First-principles data

When S5Se2TeTi4 [Cm] is calculated with r2SCAN, the unit cell volume is 518.6 Å³, the number of atoms in the cell is 24 and the volume per atom is 21.61 Å³.
When CCuMn3 [R-3m] is calculated with PBEsol, the cell volume (hexagonal axes) is 162.2 Å³ and the number of atoms in the cell is 15.
When Cl2I4K2Zr [C2/m] is calculated with HSE06, the cell volume V is 712.9 Å³, the number of atoms in the cell is 18 and the volume per atom is 39.61 Å³.
When AgF13Hg3OSi2 [R3m] is calculated with r2SCAN, the cell volume (hexagonal axes, 60 atoms) is 739.2 Å³ and the volume per atom is 12.32 Å³.
We ran r2SCAN on gallium nitride [R-3m] and found that its cell volume (hexagonal axes, Z = 6) is 143.9 Å³.
When MgPd2Sc3 [P4/mmm] is calculated with MS1, the cell volume (6 atoms) is 117.8 Å³.
When CuMg3O4 [Pm-3m] is calculated with r2SCAN, the volume of the unit cell is 73.69 Å³ and the number of atoms in the cell is 8.
When BaCu2PAs [I4mm] is calculated with PBEsol, the unit cell volume is 193.1 Å³ and the number of atoms in the cell is 10.
When O6Tc2Ti [P-31m] is calculated with HSE06, the unit cell volume (9 atoms) is 93.78 Å³.
We ran r2SCAN on Ir7NiTa4 [C2/m] and found that its volume of the conventional unit cell (24 atoms) is 359.5 Å³.
When tetragonal scheelite bismuth vanadate [I4_1/a] is calculated with SG4, the volume of the conventional unit cell (Z = 4) is 302.4 Å³ and the volume per atom is 12.60 Å³.
We ran PET-OMAD-S (machine-learned potential) on Al2MgSe4 [P-42m] and found that its cell volume (Z = 1) is 173.3 Å³.
We ran MACE-MPA-0 (machine-learned potential) on GeN4Pb2Zr [Cm] and found that its conventional cell volume (Z = 2) is 276.1 Å³.
When InPd3 [Pm-3m] is calculated with MACE-MPA-0 (machine-learned potential), the volume of the unit cell is 67.20 Å³ and the number of formula units Z is 1.
We ran PET-OMat-S (machine-learned potential) on Al3BaCu6Eu2 [C2/m] and found that its unit cell volume is 504.1 Å³, its number of formula units Z is 2 and its volume per atom is 21.00 Å³.
When B2 RhAl [Pm-3m] is calculated with PBE, the unit cell volume is 27.04 Å³ and the number of formula units Z is 1.
We ran r2SCAN on GeMn6Si [P4/mmm] (remark: doubtful: the cells may be in different spin or electronic states, so their differences needn't come from the stated change) and found that its cell volume V is 100.3 Å³ and its number of formula units Z is 1.
We ran r2SCAN on Bi2NiTl [Pnma] and found that its unit cell volume (Z = 4) is 440.6 Å³ and its volume per atom is 27.54 Å³.
We ran r2SCAN+rVV10 on CsLiPb2Te3 [R3m] and found that its volume of the unit cell (hexagonal axes) is 744.9 Å³, its number of atoms in the cell is 21 and its volume per atom is 35.47 Å³.
We ran optB88-vdW on CsCl-type GaRh and found that its volume of the conventional unit cell (2 atoms) is 28.06 Å³ and its volume per atom is 14.03 Å³.
We ran PBEsol on Al4AsTe3 [I4/mmm] and found that its unit cell volume is 362.2 Å³ and its number of atoms in the cell is 16.
When Al4C15Mg2Ti18 [C2/m] is calculated with r2SCAN, the volume of the unit cell is 937.6 Å³, the number of atoms in the cell is 78 and the volume per atom is 12.02 Å³.
When Al2As5GaIn2 [R3m] is calculated with PBEsol, the unit cell volume (hexagonal axes) is 748.3 Å³ and the number of formula units Z is 3.
When MoN8W3 [P-6m2] is calculated with PBEsol, the unit cell volume is 112.7 Å³ and the number of atoms in the cell is 12.
We ran rev-vdW-DF2 on INbSb [P-6m2] and found that its unit cell volume is 152.8 Å³ and its number of formula units Z is 2.
When CdGe2Na2Se6 [Cc] is calculated with r2SCAN, the conventional cell volume is 1232 Å³ and the number of formula units Z is 4.
We ran r2SCAN+rVV10 on PtS6Sn2 [C2/m] and found that its volume of the conventional unit cell (Z = 2) is 391.3 Å³.
When Mo2NbO8Ti [Cmm2] is calculated with PBE, the unit cell volume (Z = 2) is 271.1 Å³ and the volume per atom is 11.29 Å³.
When Fe2Ga3 [I4/mmm] is calculated with r2SCAN, the unit cell volume is 135.2 Å³ and the number of atoms in the cell is 10.
When cubic double perovskite AlO6SbSr2 is calculated with PBEsol, the unit cell volume (40 atoms) is 470.0 Å³.
We ran r2SCAN on A15 Mo3Os [Pm-3n] and found that its volume of the unit cell (Z = 2) is 122.7 Å³.
We ran rMS-RPBEl on AgHgSc2Au4Si4 [Imm2] and found that its unit cell volume (24 atoms) is 428.3 Å³.